Calculated properties

compound & symmetry & method & result \\
\hline
Bi$_{4}$Cu$_{2}$LaO$_{12}$Sr$_{3}$ & P1 & r2SCAN+rVV10 & N(E$_{F}$) with SOC 0.11 per eV per atom \\
AsPd$_{5}$Sb & P4/mmm & r2SCAN & N(E$_{F}$) with SOC 0.64 per eV per atom \\
ordered Hf$_{0.5}$Zr$_{0.5}$Zn & P4/mmm & r2SCAN & N(E$_{F}$) with SOC 0.20 per eV per atom; atomization energy per atom with SOC 3.92 eV per atom \\
Ni$_{4}$Sb$_{2}$Y & P4$_{2}$/mnm & r2SCAN & N(E$_{F}$) with SOC 0.65 per eV per atom \\
Pd2HfTe3 & P21/m & r2SCAN+rVV10 & N(E$_{F}$) with SOC 0.62 per eV per atom \\
PtTiZn & P$\bar{6}$2m & r2SCAN & N(E$_{F}$) with SOC 0.54 per eV per atom; atomization energy per atom with SOC 4.50 eV per atom \\
AgBr$_{6}$Re & R$\bar{3}$ & r2SCAN+rVV10 & N(E$_{F}$) with SOC 0.34 per eV per atom \\
GdRuIrGe$_2$ & I$\bar{4}$m2 & r2SCAN & N(E$_{F}$) with SOC 0.34 per eV per atom \\
AuRh$_{2}$Y$_{3}$Zn$_{3}$ & P$\bar{6}$2m & r2SCAN & N(E$_{F}$) with SOC 0.46 per eV per atom \\
MnNi7Bi2As2 & I4/mmm & r2SCAN & N(E$_{F}$) with SOC 0.51 per eV per atom \\
IrLa$_{2}$Rh$_{3}$ & R$\bar{3}$m & r2SCAN & N(E$_{F}$) with SOC 0.42 per eV per atom; atomization energy per atom with SOC 5.72 eV per atom \\
CoRhTe4 & P21/c & r2SCAN & N(E$_{F}$) with SOC 0.19 per eV per atom \\
AlAsGaSb & R3m & r2SCAN+rVV10 & N(E$_{F}$) with SOC 0.00 per eV per atom \\
Hf$_{4}$RhZn$_{3}$ & P4/mmm & r2SCAN & N(E$_{F}$) with SOC 0.38 per eV per atom; atomization energy per atom with SOC 4.62 eV per atom \\
IrPt$_{5}$Rh$_{4}$ & P$\bar{1}$ & r2SCAN & N(E$_{F}$) with SOC 1.44 per eV per atom; atomization energy per atom with SOC 5.33 eV per atom \\
K$_{2}$STeTl & P2$_{1}$/m & r2SCAN+rVV10 & N(E$_{F}$) with SOC 0.12 per eV per atom \\
Hf3Zr4Ti & Pmm2 & r2SCAN & N(E$_{F}$) with SOC 1.09 per eV per atom; atomization energy per atom with SOC 5.57 eV per atom \\
Cu$_{6}$NbTe$_{8}$Ti & P$\bar{4}$m2 & r2SCAN+rVV10 & N(E$_{F}$) with SOC 0.57 per eV per atom \\
La$_{8}$Sb$_{3}$SnTe$_{4}$ & R$\bar{3}$m & r2SCAN+rVV10 & N(E$_{F}$) with SOC 0.42 per eV per atom \\
B$_{2}$IrLa$_{2}$N$_{2}$Ni & P$\bar{4}$m2 & r2SCAN & N(E$_{F}$) with SOC 0.27 per eV per atom; atomization energy per atom with SOC 6.25 eV per atom \\
MnPt7Ge2Bi2 & I4/mmm & r2SCAN & N(E$_{F}$) with SOC 0.50 per eV per atom \\
PtY$_{4}$ & I$\bar{4}$2d & r2SCAN & N(E$_{F}$) with SOC 0.98 per eV per atom; atomization energy per atom with SOC 4.82 eV per atom \\
LaOSbTe$_{2}$ & P4/nmm & r2SCAN+rVV10 & N(E$_{F}$) with SOC 0.015 per eV per atom \\
P$_{3}$Sc$_{4}$Te & P6$_{3}$/mmc & r2SCAN & N(E$_{F}$) with SOC 0.20 per eV per atom \\